First-principles data

| compound | space group | theory | result |
|---|---|---|---|
| tetragonal Li | I4/mmm, tetragonal | rMS-RPBEl | unit cell volume (2 atoms) 41.74 Å³; volume per atom 20.87 Å³ |
| trigonal Zn₂CdMgO₄ | P3m1, trigonal | DFT-PBEsol | unit cell volume 102.5 Å³; number of formula units Z 1 |
| tetragonal Au₂Hf | I4/mmm, tetragonal | MACE-MPA-0 (machine-learned potential) | unit cell volume 112.1 Å³; number of formula units Z 2 |
| Fe2Rh4SnPb | Cmmm | DFT-HSE06 | unit cell volume (Z = 2) 243.9 Å³; volume per atom 15.24 Å³ |